Calculated properties

We ran DFT (r2SCAN) on ScTiAu2 (Pmm2) (1 + 1 superlattice) and found that its total magnetic moment per atom is 0.4 Bohr magnetons per atom.